{"formula": "cubic Fe2TaGa", "sg": "Fm-3m, No. 225", "xc": "r²SCAN", "remark": "The state that began with all its spins parallel has lost its moments, and lies 14 meV per spin above this order in r2SCAN, which is far less than parallel spins do in the model. So its spins don't follow the model, and none of these values can be relied on", "mean Fe spin magnetic moment including the spin polarization it induces [Bohr magnetons]": 1.48}
{"formula": "LiBa3OsO6", "sg": "R-3c", "xc": "r²SCAN", "mean Os spin magnetic moment including the spin polarization it induces [Bohr magnetons]": 2.91}
{"formula": "CrNbF6", "sg": "P-1", "xc": "r²SCAN+U", "mean Cr spin magnetic moment including the spin polarization it induces [Bohr magnetons]": 4, "mean Nb spin magnetic moment including the spin polarization it induces [Bohr magnetons]": 1}
{"formula": "orthorhombic CoSn2O5", "sg": "Cmcm, No. 63", "xc": "r²SCAN+U", "mean Co spin magnetic moment including the spin polarization it induces [Bohr magnetons]": 3}
{"formula": "hexagonal Cs2CrCl6", "sg": "P63mc, No. 186", "xc": "r²SCAN+U+rVV10", "mean Cr spin magnetic moment including the spin polarization it induces [Bohr magnetons]": 2}
{"formula": "orthorhombic Y2CoRuGa", "sg": "Imm2, No. 44", "xc": "r²SCAN", "mean Co spin magnetic moment including the spin polarization it induces [Bohr magnetons]": 1.51}
{"formula": "cubic YVF6", "sg": "Fm-3m, No. 225", "xc": "r²SCAN+U", "mean V spin magnetic moment including the spin polarization it induces [Bohr magnetons]": 2}
{"formula": "orthorhombic caesium manganate (Cs2MnO4)", "sg": "Pnma, No. 62", "xc": "r²SCAN+U", "mean Mn spin magnetic moment including the spin polarization it induces [Bohr magnetons]": 1}
{"formula": "Fe-1212 (Sr2YCu2FeO7)", "sg": "Ima2, No. 46", "xc": "r²SCAN", "mean Cu spin magnetic moment including the spin polarization it induces [Bohr magnetons]": 0.64, "mean Fe spin magnetic moment including the spin polarization it induces [Bohr magnetons]": 4.76}
{"formula": "double perovskite Sr2NiIrO6", "sg": "P21/c, No. 14", "xc": "r²SCAN+U", "mean Ni spin magnetic moment including the spin polarization it induces [Bohr magnetons]": 2, "mean Ir spin magnetic moment including the spin polarization it induces [Bohr magnetons]": 3}
{"formula": "tetragonal LaMnSbO", "sg": "P4/nmm, No. 129", "xc": "r²SCAN", "mean Mn spin magnetic moment including the spin polarization it induces [Bohr magnetons]": 4.54}
{"formula": "tetragonal Na2CaGdF8", "sg": "I-4m2, No. 119", "xc": "r²SCAN", "mean Gd spin magnetic moment including the spin polarization it induces [Bohr magnetons]": 6}
{"formula": "monoclinic LiCrF4", "sg": "P21/c, No. 14", "xc": "r²SCAN+U", "mean Cr spin magnetic moment including the spin polarization it induces [Bohr magnetons]": 3}
{"formula": "monoclinic MnV4O12", "sg": "C2, No. 5", "xc": "r²SCAN+U", "mean Mn spin magnetic moment including the spin polarization it induces [Bohr magnetons]": 3}
{"formula": "monoclinic Li2CrCl4", "sg": "C2/m, No. 12", "xc": "r²SCAN+U", "mean Cr spin magnetic moment including the spin polarization it induces [Bohr magnetons]": 4}
{"formula": "Sr4NiRuO8", "sg": "Cmmm", "xc": "r²SCAN", "mean Ni spin magnetic moment including the spin polarization it induces [Bohr magnetons]": 0.91, "mean Ru spin magnetic moment including the spin polarization it induces [Bohr magnetons]": 3.07}
{"formula": "monoclinic iron(III) tantalate (FeTaO4)", "sg": "P2/c, No. 13", "xc": "r²SCAN+U", "mean Fe spin magnetic moment including the spin polarization it induces [Bohr magnetons]": 5}
{"formula": "LiTlOs2O8", "sg": "C2/m", "xc": "r²SCAN", "mean Os spin magnetic moment including the spin polarization it induces [Bohr magnetons]": 1}
{"formula": "monoclinic Li3IrO4", "sg": "C2/m, No. 12", "xc": "r²SCAN", "mean Ir spin magnetic moment including the spin polarization it induces [Bohr magnetons]": 2}
{"formula": "tetragonal Tl2RuCl6", "sg": "I4/mmm, No. 139", "xc": "r²SCAN+rVV10", "mean Ru spin magnetic moment including the spin polarization it induces [Bohr magnetons]": 2}
{"formula": "monoclinic RbMoCl6", "sg": "C2/c, No. 15", "xc": "r²SCAN+U+rVV10", "mean Mo spin magnetic moment including the spin polarization it induces [Bohr magnetons]": 1}
{"formula": "GdBi2O4I", "sg": "P4/mmm", "xc": "r²SCAN", "mean Gd spin magnetic moment including the spin polarization it induces [Bohr magnetons]": 7}
{"formula": "Gd3Ga5O12", "sg": "Ia-3d", "xc": "r²SCAN", "mean Gd spin magnetic moment including the spin polarization it induces [Bohr magnetons]": 7}
{"formula": "cubic VCr", "sg": "Pm-3m, No. 221", "xc": "r²SCAN", "mean V spin magnetic moment including the spin polarization it induces [Bohr magnetons]": 1.13, "mean Cr spin magnetic moment including the spin polarization it induces [Bohr magnetons]": 1.83}
{"formula": "orthorhombic dichromium carbide (Cr2C)", "sg": "Pnnm, No. 58", "xc": "r²SCAN", "remark": "The state that began with all its spins parallel has lost its moments, and lies 76 meV per spin above this order in r2SCAN, which is far less than parallel spins do in the model. So its spins don't follow the model, and none of these values can be relied on", "mean Cr spin magnetic moment including the spin polarization it induces [Bohr magnetons]": 2.06}
{"formula": "monoclinic TlBaFe2Cl8", "sg": "C2/m, No. 12", "xc": "r²SCAN", "mean Fe spin magnetic moment including the spin polarization it induces [Bohr magnetons]": 4.49}
{"formula": "rhombohedral MnIn2HfO6", "sg": "R3, No. 146", "xc": "r²SCAN+U", "mean Mn spin magnetic moment including the spin polarization it induces [Bohr magnetons]": 5}
{"formula": "monoclinic SrLaCrSnO6", "sg": "Pc, No. 7", "xc": "r²SCAN+U", "mean Cr spin magnetic moment including the spin polarization it induces [Bohr magnetons]": 3}
{"formula": "monoclinic BaSrCoO4", "sg": "P21/m, No. 11", "xc": "r²SCAN+U", "mean Co spin magnetic moment including the spin polarization it induces [Bohr magnetons]": 5}
{"formula": "orthorhombic Zr3TiSb2", "sg": "Immm, No. 71", "xc": "r²SCAN", "mean Ti spin magnetic moment including the spin polarization it induces [Bohr magnetons]": 0.83}
{"formula": "NaOsH2Br8", "sg": "C2/m", "xc": "r²SCAN+rVV10", "mean Os spin magnetic moment including the spin polarization it induces [Bohr magnetons]": 3}
{"formula": "Li4CoSnO6", "sg": "C2", "xc": "r²SCAN+U", "mean Co spin magnetic moment including the spin polarization it induces [Bohr magnetons]": 1}